Calculated properties

Q: What does DFT-r2SCAN give for hexagonal CTeY2 (P63/mmc)?
A: The density is 5.86 g/cm³, the energy above competing phases is -33 meV/atom, the cohesive energy is 5.63 eV/atom and the states at Fermi level is 0.09 per eV per atom.

Task: estimate the r2SCAN+rVV10 with HSE06 band edges result for a P atom occupying a S lattice site in cubic Ag3S4Ta (P-43m) (Δμ at the growth limit of lowest defect ΔH_f).
Answer: formation energy with Fermi level at valence band top (charge 0) 2.55 eV and formation energy with Fermi level at valence band top (charge -1) 3.63 eV

Q: What does DFT-r2SCAN give for Sc3Ga (Immm)?
A: The interband ε2 (0.5 eV) is 43, the interband ε2 (0.75 eV) is 41, the interband ε2 (1 eV) is 32, the interband ε2 (1.25 eV) is 22, the interband ε2 (1.5 eV) is 19 and the interband ε2 (2 eV) is 18.

Q: What does HSE06 with spin–orbit coupling give for p-type transport in cubic O4Sc2Sr (Fd-3m)?
A: The Seebeck coefficient at 300 K (doping 1e+18 per cm³) is 719 μV/K, the Seebeck coefficient at 300 K (doping 1e+19 per cm³) is 521 μV/K, the Seebeck coefficient at 300 K (doping 1e+20 per cm³) is 325 μV/K and the Seebeck coefficient at 300 K (doping 1e+21 per cm³) is 148 μV/K.

Q: What does DFT-r2SCAN give for the (110) surface of TaW2Co2NiB3 (Pnma) (no spin)?
A: The work function is 4.71 eV.

Q: What does DFT-r2SCAN give for hexagonal B2Fe3U (P6/mmm)?
A: The shear modulus is 93.2 GPa, the Young's modulus is 241 GPa, the Poisson ratio is 0.29, the density is 10.9 g/cm³, the hydrostatic bulk modulus is 192 GPa and the universal anisotropy index is 0.23.

Q: What does DFT-r2SCAN give for monoclinic As2BaO6Rb2 (C2/m)?
A: The electron mass (at 2° from c) is 0.81 m_e, the electron mass (along b) is 0.91 m_e and the electron mass (at 2° from the normal to the bc plane) is 1.7 m_e.

Q: What does DFT-HSE06 give for A15 IrMo3 (external pressure of 7.5 GPa)?
A: The lowest optical phonon at the zone centre (negative if imaginary) is 84.50 cm⁻¹.

Q: What does r2SCAN+rVV10 give for cubic Ca(100) on a cubic CaSe(100) substrate?
A: The shortest distance across is 3.01 Å and the interface dipole is 0.464 eV.

Q: What does r2SCAN+U+rVV10 give for tetragonal Cl7Cu2KRb2 (I4/mmm)?
A: The magnetic moment is 0.00 μB/atom.

Q: What does r2SCAN+rVV10 give for tetragonal WSi2(110) on a hexagonal BN(0001) substrate (remark: this method failed a lab check: work of separation)?
A: The work of separation is 0.45 J/m².

Q: What does AMSET without the carriers' screening of phonons (r2SCAN's bands fitted to HSE06's, with spin-orbit coupling) give for Sr4SnN4 (P-1)?
A: The share of polar phonons in the pure crystal's scattering of holes at 600 K is 97 %, the ratio of the best axis's peak power factor with holes at 600 K by AMSET to the worst axis's at that doping is 1.9, the peak power factor with holes at 600 K by AMSET along the best axis is 3.8 μW/(cm K²), the conductivity with 10¹⁹ holes per cm³ at 600 K by AMSET is 2 S/cm and the mobility with 10¹⁹ holes per cm³ at 600 K by AMSET is 1 cm²/(V s).

Q: What does DFT-r2SCAN give for orthorhombic LaS6Sc4 (Cmcm)?
A: The reflectance (450 nm) is 15 %, the reflectance (550 nm) is 8 %, the reflectance (633 nm) is 20 % and the reflectance (650 nm) is 25 %.

Q: What does vdW-DF2 give for hexagonal CGe (P63/mmc) (remark: without LO-TO splitting)?
A: The highest zone-center phonon is 778 cm-1.

Q: What does DFT-r2SCAN give for monoclinic In2Mg7Pd (C2/c)?
A: The states at the Fermi level per eV per atom of its element (Pd 4d) is 0.061, the states at the Fermi level per eV per atom of its element (In 5s) is 0.067 and the states at the Fermi level per eV per atom of its element (In 5p) is 0.68.

Q: What does DFT-r2SCAN give for MnCo2AuN (P4/mmm)?
A: The absorption of a small sphere in water (400 to 700 nm) is 15 μm²/μm³ and the absorption of a small sphere in water (700 to 1350 nm) is 5.2 μm²/μm³.